DFT results

Within r2SCAN+U, Hf2V2O9 in C2/m is found to have a unit cell volume of 374.7 Å³ and a number of atoms in the cell of 26.

Within DFT (r2SCAN), HfNb$_{2}$O$_{5}$ in P$\bar{1}$ is found to have a conventional cell volume of 449.9 Å³, a number of formula units Z of 4 and a volume per atom of 14.06 Å³.

Within PET-OMat-S (machine-learned potential), hexagonal WC in P$\bar{6}$m2 is found to have a volume of the conventional unit cell (2 atoms) of 21.15 Å³ and a volume per atom of 10.57 Å³.

VHfSi2 in Pmmm was studied in SCAN, where its cell volume V (Z = 1) equals 60.01 Å³ and its volume per atom equals 15.00 Å³.

InAuO in Cmme was studied in DFT (PBE), where its cell volume V (12 atoms) equals 261.2 Å³.

Within DFT (LDA), B2AsSb in R3m is found to have a conventional cell volume (hexagonal axes) of 368.7 Å³ and a number of atoms in the cell of 24.

CaGdIrPt in Amm2 was studied in DFT (PBEsol), where its volume of the unit cell equals 172.5 Å³, its number of atoms in the cell equals 8 and its volume per atom equals 21.57 Å³.

Within r2SCAN+rVV10, TcCl$_{4}$ in Cmce is found to have a conventional cell volume (20 atoms) of 458.2 Å³.